Simulation summary

Cd3IrO6 (P21/c, no. 14) by DFT-r2SCAN → elastic shear modulus 48 GPa, elastic modulus (E) 130 GPa
InS6Sc3 (R3, no. 146) by DFT-r2SCAN → elastic shear modulus 35 GPa, elastic modulus (E) 92 GPa
Y2MnNi3Ga4 (P-4m2) by DFT-r2SCAN → elastic shear modulus 35.9 GPa, elastic modulus (E) 96.9 GPa, Poisson coefficient 0.35, calculated density 6.90 g/cm³, bulk modulus 109 GPa, universal anisotropy 0.83
Ba4GaSi3 (Pmm2, no. 25) by DFT-r2SCAN → elastic shear modulus 19.7 GPa, elastic modulus (E) 48.9 GPa, Poisson coefficient 0.24, calculated density 4.47 g/cm³, bulk modulus 30.7 GPa, universal anisotropy 1.2
Cu2TiSb (P4/mmm) by DFT-r2SCAN → elastic shear modulus 63.3 GPa, elastic modulus (E) 163 GPa, Poisson coefficient 0.29, calculated density 8.05 g/cm³, bulk modulus 128 GPa, universal anisotropy 0.12
BiMg3Pd12 (P4/mmm, no. 123) by DFT-r2SCAN → elastic shear modulus 42.5 GPa, elastic modulus (E) 116 GPa, Poisson coefficient 0.37, calculated density 10.3 g/cm³, bulk modulus 144 GPa, universal anisotropy 1.4
Se4SnSr3 (Pm-3m, no. 221) by r²SCAN+rVV10 → elastic shear modulus 29 GPa, elastic modulus (E) 72 GPa
Ba8ZnIn2 (C2/m) by DFT-r2SCAN → elastic shear modulus 9.2 GPa, elastic modulus (E) 22.6 GPa, Poisson coefficient 0.23, calculated density 4.57 g/cm³, bulk modulus 13.6 GPa, universal anisotropy 0.48